DFT results

[PET-OMat-S (machine-learned potential)] TiCo2Al2 [I4mm]: unit cell volume (Z = 2) = 128.7 Å³
[PET-OMAD-S (machine-learned potential)] As₂NaSn₂ [R-3m, #166]: conventional cell volume (hexagonal axes) = 382.2 Å³, number of formula units Z = 3
[r2SCAN+rVV10] C8H12N6O3 [P-1]: conventional cell volume = 502.9 Å³, number of formula units Z = 2
[r2SCAN+U] AlCoFe₂In₃O₁₀ [R3m, #160]: volume of the conventional unit cell (hexagonal axes, 51 atoms) = 590.6 Å³